Computed values

Mg2Zr2(TeO6)(BO3)2 in R3, No. 146 by r2SCAN -> unit cell volume (hexagonal axes) 607.1 Å³, number of atoms in the cell 57, volume per atom 10.65 Å³
Hf2As3S in P4mm, No. 99 by revTPSS -> unit cell volume (6 atoms) 108.8 Å³
In2GaAlSe6 in R3, No. 146 by PBE -> unit cell volume (hexagonal axes) 724.2 Å³, number of formula units Z 3
Pt3Co3Ni4 in P3m1, No. 156 by MACE-MPA-0 (machine-learned potential) -> unit cell volume (Z = 1) 127.5 Å³, volume per atom 12.75 Å³
AlVO4 in F-43m, No. 216 by CHGNet 0.3.0 (machine-learned potential) -> unit cell volume 521.7 Å³, number of formula units Z 4, volume per atom 21.74 Å³
PdFeCo in I4mm, No. 107 by PBE -> unit cell volume (6 atoms) 77.95 Å³
ZrTiO4 in R-3m, No. 166 by r2SCAN -> unit cell volume (hexagonal axes, 18 atoms) 182.3 Å³, volume per atom 10.13 Å³
SbAsP2 in P1, No. 1 by SevenNet-l3i5+D3(BJ) (machine-learned potential) -> unit cell volume 83.74 Å³, number of formula units Z 1
CsFeMo2O8 in P-3m1 by r2SCAN -> unit cell volume 227.0 Å³, number of atoms in the cell 12
HfIr8 in I4/mmm, No. 139 by r2SCAN -> unit cell volume (Z = 2) 265.6 Å³, volume per atom 14.76 Å³
bcc Cr by SevenNet-l3i5 (machine-learned potential) -> unit cell volume (2 atoms) 23.22 Å³
La2Rh2Ge in C2/c, No. 15 by r2SCAN -> unit cell volume 437.0 Å³, number of formula units Z 4, volume per atom 21.85 Å³
SiGa in I-4m2, No. 119 by PET-OMat-S (machine-learned potential) -> unit cell volume 69.00 Å³, number of formula units Z 2
Al3InTe4 in I-42m, No. 121 by PET-OMat-S (machine-learned potential) -> unit cell volume (16 atoms) 471.4 Å³
alpha-PbF2 in Pnma by MACE-MPA-0 (machine-learned potential) -> unit cell volume 202.5 Å³, number of formula units Z 4
Sc5Bi4Se in Immm by PBEsol -> unit cell volume (Z = 2) 498.1 Å³
BaBiAs in C2/m, No. 12 by r2SCAN+rVV10 -> unit cell volume 423.6 Å³, number of atoms in the cell 12
Li4MnTe3 in P-3m1, No. 164 by r2SCAN+rVV10 -> unit cell volume (Z = 2) 393.0 Å³
NiPtAl2 in Fm-3m, No. 225 by HSE12s -> unit cell volume (Z = 4) 209.3 Å³
Hg3CdS2Se2 in Cmm2 by r2SCAN -> unit cell volume (16 atoms) 443.2 Å³
Y4CoNi3Sn2 in Cm, No. 8 by HSE06 -> unit cell volume 399.3 Å³, number of formula units Z 2
CaHf2Pt2 in I4/mmm, No. 139 by r2SCAN -> unit cell volume (10 atoms) 226.1 Å³, volume per atom 22.61 Å³
NiCu4P2 in Cmcm, No. 63 by r2SCAN+rVV10 -> unit cell volume 353.6 Å³, number of formula units Z 4, volume per atom 12.63 Å³
GdCu2P2 in P4/nmm, No. 129 by PBE+U -> unit cell volume (10 atoms) 161.0 Å³
LaSn2TaO6 in Fm-3m, No. 225 by r2SCAN -> unit cell volume 636.7 Å³, number of atoms in the cell 40
LiAuP2 in C2/m, No. 12 by PBEsol -> unit cell volume (8 atoms) 146.9 Å³
TaWN2 in Imm2 by PBEsol -> unit cell volume (Z = 2) 82.61 Å³, volume per atom 10.33 Å³
Nb3AlC2 in P6_3/mmc, No. 194 by PET-OMat-S (machine-learned potential) -> unit cell volume (12 atoms) 164.5 Å³
Mn2FeRh2Pd2Pb in Pmmn, No. 59 by r2SCAN -> unit cell volume 247.8 Å³, number of formula units Z 2, volume per atom 15.49 Å³
CsAgF2 in P4/mmm, No. 123 by PBEsol -> unit cell volume 82.99 Å³, number of atoms in the cell 4
Cs2Ca2H2Cl3F in Fmmm, No. 69 by HSE06 -> unit cell volume 1032 Å³, number of formula units Z 4, volume per atom 25.80 Å³
BaZn2As2 in P-3m1, No. 164 by r2SCAN -> unit cell volume 120.4 Å³, number of atoms in the cell 5